* trigonal YbZn2As2 [P-3m1]: r²SCAN energy above the convex hull 0.0 meV per atom, E_coh 2.94 eV/atom, electronic density of states at the Fermi level N(EF) 0.14 per eV per atom, Sommerfeld parameter γ from the bare DOS at EF 1.65 mJ/(mol K²), crystal density 7.39 g cm⁻³, formation energy E_f calculated with spin–orbit coupling (SOC) -0.789 eV/atom
* tetragonal Ni3GaAl2 [P4/mmm]: r²SCAN energy above the convex hull 10 meV per atom, E_coh 4.57 eV/atom, electronic density of states at the Fermi level N(EF) 0.41 per eV per atom, Sommerfeld parameter γ from the bare DOS at EF 5.76 mJ/(mol K²), crystal density 7.04 g cm⁻³
* U(PO4)Cl [Cmcm]: r²SCAN+U heat capacity at 50 K and constant volume 28.7 J/(mol K), heat capacity at 100 K and constant volume 65.8 J/(mol K), heat capacity at 200 K and constant volume 105.0 J/(mol K), heat capacity at 298 K and constant volume 126.0 J/(mol K), heat capacity at 600 K and constant volume 156.1 J/(mol K), heat capacity at 1000 K and constant volume 166.6 J/(mol K)
* rhombohedral Zr2Te3 [R-3]: r²SCAN+rVV10 energy above the convex hull 2 meV per atom, E_coh 4.97 eV/atom, electronic density of states at the Fermi level N(EF) 0.43 per eV per atom, Sommerfeld parameter γ from the bare DOS at EF 5.05 mJ/(mol K²), crystal density 6.62 g cm⁻³, formation energy E_f calculated with spin–orbit coupling (SOC) -1.069 eV/atom
* TaMoC [P3m1]: r²SCAN energy above the convex hull 58 meV per atom, E_coh 7.48 eV/atom, electronic density of states at the Fermi level N(EF) 0.34 per eV per atom, Sommerfeld parameter γ from the bare DOS at EF 2.43 mJ/(mol K²), crystal density 12.18 g cm⁻³, formation energy E_f calculated with spin–orbit coupling (SOC) -0.412 eV/atom
* tetragonal Ta5W4Au [P4/mmm]: r²SCAN energy above the convex hull 61 meV per atom, E_coh 7.57 eV/atom, electronic density of states at the Fermi level N(EF) 0.87 per eV per atom, Sommerfeld parameter γ from the bare DOS at EF 20.5 mJ/(mol K²), crystal density 17.9 g cm⁻³, formation energy E_f calculated with spin–orbit coupling (SOC) -0.073 eV/atom
* orthorhombic La3Ir2Sn7 [Cmmm]: r²SCAN energy above the convex hull 21 meV per atom, E_coh 4.78 eV/atom, electronic density of states at the Fermi level N(EF) 0.48 per eV per atom, Sommerfeld parameter γ from the bare DOS at EF 13.6 mJ/(mol K²), crystal density 8.76 g cm⁻³, formation energy E_f calculated with spin–orbit coupling (SOC) -0.704 eV/atom
* Rb2Ba3Cu2Sb2S10 [C2/m]: r²SCAN+rVV10 heat capacity at 50 K and constant volume 190 J/(mol K), heat capacity at 100 K and constant volume 319 J/(mol K), heat capacity at 200 K and constant volume 414 J/(mol K), heat capacity at 298 K and constant volume 445 J/(mol K), heat capacity at 600 K and constant volume 466 J/(mol K), heat capacity at 1000 K and constant volume 471 J/(mol K)